Simulation summary

With PBE, we obtain for C5Ge3Si5Sn3 in #160 a cell volume (hexagonal axes, Z = 3) of 801.2 Å³ and a volume per atom of 16.69 Å³. With r²SCAN, we obtain for Ca2Gd2O5 (calcium gadolinium oxide) in #194 a volume of the unit cell (18 atoms) of 301.1 Å³. Calculations on AsBSi2 in #122 with B3PW91 yield a cell volume of 259.7 Å³ and a number of formula units Z of 4. Calculations on TiMoN (titanium molybdenum nitride) in #109 with r²SCAN yield a cell volume (12 atoms) of 144.1 Å³ and a volume per atom of 12.01 Å³.